{"compound": "Hf5Ge3", "space_group": "P63/mcm", "system": "Mo substituting for Ge, 1 in 12", "method": "HSE06", "density of states N(E) averaged over approximately E_F ± 0.4 eV [states/eV per atom]": 0.424}
{"compound": "La5SbTe4", "space_group": "I4/mmm", "method": "r2SCAN+rVV10", "N(E_F) with SOC [per eV per atom]": 0.62}
{"compound": "SiAsN3", "space_group": "P21", "method": "r2SCAN+rVV10", "crystal density [g/cm³]": 3.93, "energy above the convex hull of competing phases [meV/atom]": 366, "cohesive energy E_c [eV/atom]": 4.72}
{"compound": "KSCN", "space_group": "Pbcm", "method": "AFQMC on cohesion (with the RPA's size correction)", "E_coh (AFQMC) [eV/atom]": 4.60, "correlation share of E_coh [%]": 39}
{"compound": "TlSnVBr6", "space_group": "P312", "method": "r2SCAN+U+rVV10", "magnitude of m_s(Sn) with SOC [μB]": 0.16, "magnitude of m_s(V) with SOC [μB]": 2.39}
{"compound": "C11H10Br2O3", "space_group": "P21", "method": "r2SCAN+rVV10", "hole effective mass along the b axis [m_e]": 2.3, "effective mass of holes along c* [m_e]": 4.1, "hole effective mass along [100] [m_e]": 12}
{"compound": "PbZr3O7", "space_group": "P21/m", "method": "r²SCAN", "formation energy relative to the convex hull [meV/atom]": 58, "cohesive energy E_c [eV/atom]": 6.85, "crystal density [g/cm³]": 6.03, "formation energy per atom including spin-orbit coupling [eV/atom]": -3.204}
{"compound": "Sr5Ti2N6", "space_group": "C2/c", "system": "Nb on Ti's site", "method": "r2SCAN with HSE06 band edges", "remark": "further charges may be stable", "FWHM at 300 K of the luminescence from hole capture by a centre of charge 0 [eV]": 0.46}
{"compound": "C10H8N2S", "space_group": "P-1", "system": "at 4.5 GPa", "method": "TM", "average electron effective mass [m_e]": 2.41}
{"compound": "RbTl2TaBr8", "space_group": "P2/m", "method": "r2SCAN with spin–orbit coupling", "electronic band gap at the r2SCAN+SOC level [eV]": 1.21}
{"compound": "Sc2MgAu4Sn", "space_group": "R-3m", "method": "r²SCAN", "abs. cross section per particle volume (small sphere in water, 400–700 nm) [μm²/μm³]": 19, "abs. cross section per particle volume (small sphere in water, 700–1350 nm) [μm²/μm³]": 4.5}
{"compound": "BiGaO3", "space_group": "R3c", "method": "HSE06, of the electrons alone, at long wavelengths", "birefringence Δn": 0.050, "RI": 2.259}
{"compound": "indium arsenide (100) [F-43m]/cadmium tin arsenide (100) [I-42d] stack, lattice match 3", "method": "r2SCAN+rVV10", "remark": "not checked against measurements", "ΔE_v (InAs relative to CdSnAs2) [eV]": -0.03, "ΔE_c (InAs relative to CdSnAs2) [eV]": 0.00}
{"compound": "La2Ag2O2TeSe", "space_group": "P4mm", "system": "vacancy on the tellurium sublattice (V_Te), in the growth that favours it most", "method": "r2SCAN with HSE06 band edges", "formation energy at the VBM for charge state +2 [eV]": 0.53, "formation energy at the VBM for charge state +1 [eV]": 1.08, "formation energy at the VBM for charge state 0 [eV]": 1.67}
{"compound": "hexagonal La2O3", "space_group": "P-3m1", "system": "N on O's site next to a vacancy of O", "method": "HSE06", "remark": "N_O–v_O(+6) has rearranged away from the named sites; N_O–v_O(+6) may not be converged; a level of N_O–v_O may be missing", "metastable (6+/5+) CTL above the VBM [eV]": 1.65, "metastable (6+/5+) CTL below the CBM [eV]": 3.65}
{"compound": "BeGeAs2", "space_group": "I-42d", "system": "O on As's site", "method": "r2SCAN with HSE06 band edges", "unpaired electron count at charge 0": 1, "unpaired electron count at charge -1": 0.00, "unpaired electron count at charge -2": 1}
{"compound": "Cs2GaVCl6", "space_group": "Fm-3m", "method": "r2SCAN+U+rVV10 shifted to the HSE06 gap", "long-wavelength limit of the optical refractive index n_∞": 1.96, "ε_inf": 3.86, "refractive index n (λ = 589 nm)": 2.08, "photon energy hν at the 1 per micron onset of direct absorption [eV]": 3.29, "computed onset energy in excess of the band gap E_g [eV]": 1.25, "photon energy hν at the 10 per micron onset of direct absorption [eV]": 3.44}
{"compound": "CsBrF6", "space_group": "R-3m", "method": "HSE06", "remark": "doubtful", "average electron effective mass [m_e]": 1.83}
{"compound": "Li3PrPm2Se6", "space_group": "C2/m", "method": "r²SCAN", "DOS effective mass m_d* of the conduction band [m_e]": 1.1, "effective density of states in the conduction band at 300 K [cm^-3]": 3e+19, "energy difference between the first and second conduction bands [eV]": 0.55, "hole mass [m_e]": 0.74, "DOS effective mass m*_DOS (holes) [m_e]": 1.4, "effective density of states in the valence band at 300 K [cm^-3]": 4.3e+19}
{"compound": "ordered InSe2.5S0.5", "space_group": "P1", "system": "-1% uniaxial strain along [001]", "method": "rVV10", "frequency of the lowest Γ-point optical mode (negative values denote imaginary frequencies) [cm-1]": 34.48}
{"compound": "AgZn3", "space_group": "Cmcm", "method": "r²SCAN", "wavelength at the reflectance minimum [nm]": 690, "reflectance at the dip minimum [%]": 57}
{"compound": "indium monotelluride (111) [Fm-3m] on an indium monosulfide (100) [Pnnm] substrate", "method": "r2SCAN+rVV10", "minimum atom–atom distance between film and substrate [Å]": 2.45, "interface dipole [eV]": -1.32}
{"compound": "Mo0.5W0.5S2 on PtSe2", "method": "HSE06 with r2SCAN's spin-orbit shift", "computed energy gap of PtSe2 [eV]": 1.741, "computed energy gap of Mo0.5W0.5S2 [eV]": 2.051}
{"compound": "NbW2Mo8(310) surface", "space_group": "C2/m", "method": "r²SCAN", "E_vac − E_F [eV]": 4.1}